* Ba2MgP2 in Ibam: r2SCAN with spin–orbit coupling (remark: The undoped crystal's own electrons and holes change the coefficient by 10 μV/K or more up to 10¹⁸ per cm³ at 900 K, and the second set's often at heavier doping and lower temperature too. Those values hang on the gap, and on giving electrons and holes the same relaxation time. r2SCAN usually makes a gap too narrow. HSE06 gives these bands a gap of 1.27 eV) ratio of a-axis electrical conductivity to relaxation time at 600 K without doping 0.00024 ×10¹⁸ per Ω m s, ratio of a-axis electrical conductivity to relaxation time at 900 K without doping 0.010 ×10¹⁸ per Ω m s, relaxation-time-normalized electrical conductivity of the undoped crystal parallel to the b axis at 600 K 0.00041 ×10¹⁸ per Ω m s, relaxation-time-normalized electrical conductivity of the undoped crystal parallel to the b axis at 900 K 0.016 ×10¹⁸ per Ω m s, relaxation-time-normalized electrical conductivity of the undoped crystal parallel to the c axis at 600 K 0.00082 ×10¹⁸ per Ω m s, relaxation-time-normalized electrical conductivity of the undoped crystal parallel to the c axis at 900 K 0.032 ×10¹⁸ per Ω m s
* La2Pt4AuGe3 in P-4m2: DFT-r2SCAN imaginary dielectric function ε2 (interband only) at 3 eV 10, imaginary dielectric function ε2 (interband only) at 5 eV 8.3
* SnAu2Ho2 in P42/mnm, No. 136: DFT-r2SCAN Vzz(Sn) 4.18 ×10²¹ V/m², ηQ(Sn) 0.00
* CaSrNF in R3m, No. 160, carbon on the nitrogen site, defect formation energy minimized over growth conditions: r2SCAN with HSE06 band edges (remark: further charges may be stable) ΔEf(q = +1) with the Fermi energy at the VBM 1.82 eV, ΔEf(q = 0) with the Fermi energy at the VBM 3.06 eV, ΔEf(q = -1) with the Fermi energy at the VBM 5.07 eV
* Na3EuC3O9 in Ama2, No. 40: DFT-r2SCAN G 30.7 GPa, tensile modulus 78.9 GPa, lateral contraction ratio ν 0.29, mass density 3.41 g/cm^3, bulk modulus under hydrostatic loading 59.5 GPa, universal anisotropy index A^U 0.45
* CrIrAl5 in P4/mmm: DFT-r2SCAN net spin moment 0.47 Bohr magnetons per atom
* cubic perovskite TiSrO3, nickel on the titanium site: r2SCAN with HSE06 band edges (remark: further charges may be stable; The perfect crystal gains by a distortion that a defect or a carrier set off in another calculation, so it is probably unstable at 0 K, and these numbers are for the undistorted form) trap level Et − Ev (0/-1) 1.48 eV, trap depth Ec − Et (0/-1) 1.86 eV, trap level Et − Ev (-1/-2) 1.49 eV, trap depth Ec − Et (-1/-2) 1.85 eV
* AlLiCs2Cl6 in P-3m1, No. 164: r2SCAN+rVV10 G 11 GPa, tensile modulus 28 GPa
* SnZrBaO5 in Amm2, No. 38: DFT-r2SCAN enthalpy of formation -2.83 eV/atom
* Sc2Pt4Zn3 in C2/m: DFT-r2SCAN reflectance at 589 nm 55.56 %, real refractive index (589 nm) 3.035, imaginary part of the refractive index at 589 nm 3.322, real refractive index (193 nm) 1.569, imaginary part of the refractive index at 193 nm 2.154
* UPb2TeO8 in P21/c: r2SCAN+rVV10 enthalpy of formation -2.01 eV/atom
* MgMnGeO4 in Pnma: r2SCAN+U electron band mass 0.39 m0
* Zn2SSe in I-42d, -0.5% biaxial strain in the (110) plane: r2SCAN+D4 mean atomic volume 20.7 Å³ per atom
* Ga3Rh2La3 in C2/m, No. 12: DFT-r2SCAN imaginary dielectric function ε2 (interband only) at 0.5 eV 54, imaginary dielectric function ε2 (interband only) at 0.75 eV 47, imaginary dielectric function ε2 (interband only) at 1 eV 38, imaginary dielectric function ε2 (interband only) at 1.25 eV 32, imaginary dielectric function ε2 (interband only) at 1.5 eV 27, imaginary dielectric function ε2 (interband only) at 2 eV 20
* RbNaGa2H8 in R-3: DFT-HSE06 calculated Eg^dir 6.50 eV, calculated fundamental gap including spin–orbit effects 6.30 eV
* CrHf2N3 in Immm, No. 71, +1.5% isotropic strain within the (001) plane: MACE-MPA-0 (machine-learned potential) energy relative to the unstrained structure 5.557 meV/atom, half-trace of the in-plane stress tensor (compression negative) 5.451 GPa
* VBeRbO4 in Pna21, No. 33: DFT-r2SCAN formation energy relative to the convex hull 8 meV/atom, E_coh per atom 5.61 eV/atom, mass density 3.35 g/cm^3
* GaPdCoSc in F-43m, No. 216: DFT-r2SCAN N(EF) 0.30 per eV per atom
* 1T-HfTe2 in P-3m1: r2SCAN+D4 net spin moment 0.00 Bohr magnetons per atom
* V2IrSi2 in P4/mbm: DFT-r2SCAN interband ε2 averaged over 800–2500 nm 20
* AgAu2TaTe4 in P-42c, interstitial H: r2SCAN+rVV10, against HSE06's band edges ionisation energy of the defect's deepest level with respect to the closer band edge 0.37 eV, depth of the donor charge transition level from the CBM 1.34 eV, acceptor energy level EA measured from the top of the valence band 0.37 eV, formation energy of H_i⁺ at the VBM 1.37 eV
* La3CoSi3 in C2/m: DFT-r2SCAN enthalpy of formation -0.67 eV/atom
* amorphous Se-As-S (33 at.% As and 14 at.% S, balance Se): r2SCAN+rVV10 (remark: a learned potential made the glass) vibrational specific heat (harmonic, T = 500 K) 0.343 J g⁻¹ K⁻¹, vibrational specific heat (harmonic, T = 600 K) 0.345 J g⁻¹ K⁻¹
* NpCuCsSe3 in Cmcm, No. 63: r2SCAN+rVV10 unsigned on-site spin magnetic moment (Np, w/ SOC) 2.91 μ_B
* rutile TiO2, sodium interstitial defect: r2SCAN with HSE06 band edges (remark: further charges may be stable) number of unpaired electrons per defect of charge +1 0.00, number of unpaired electrons per defect of charge 0 1
* CuMn(PO4)2 in P21/m, (010) surface, ending in O over O, CuMnP2O4 and 2 O: DFT-r2SCAN surface energy 0.43 J m-2
* Bi2Ba2Si4O13 in C2/c, No. 15, at a temperature of 300 K: DFT-r2SCAN κL ∥ a (within one 100 nm grain) 1.1 W/(m K), lattice thermal conductivity along the b axis within a single 100 nm grain 1.4 W/(m K), intragranular κ_lat along the c axis (grain size 100 nm) 1.6 W/(m K)
* PaFrB2O6 in Pmn21, No. 31: r2SCAN shifted to the HSE06 gap with spin–orbit coupling index of refraction for a-polarized light (589 nm) 1.70, refractive index n along [010] at λ = 589 nm 1.72, refractive index for 589 nm light polarised parallel to the c-axis 1.73
* Co4SrB4 in P42/n, No. 86: DFT-r2SCAN bulk modulus K 199 GPa
* Ca2PbTe3 in P4/nmm: r2SCAN+rVV10 enthalpy of formation -1.44 eV/atom
* RuAcSiH in P4/nmm, No. 129: DFT-r2SCAN imaginary dielectric function ε2 (interband only) at 0.5 eV 8.3, imaginary dielectric function ε2 (interband only) at 0.75 eV 20, imaginary dielectric function ε2 (interband only) at 1 eV 22, imaginary dielectric function ε2 (interband only) at 1.25 eV 20, imaginary dielectric function ε2 (interband only) at 1.5 eV 16, imaginary dielectric function ε2 (interband only) at 2 eV 11
* Sr2GeSe3 in C2/c: r2SCAN+rVV10 enthalpy of formation -1.60 eV/atom